Simulation summary

* amorphous boron silicon sodium oxide (Si/(B+Si+Na) = 0.34, Na/(B+Si+Na) = 0.22): r2SCAN+rVV10 (remark: a learned potential made the glass) average bond length 1.774 Å, formation energy relative to the pure elements -2.653 eV per atom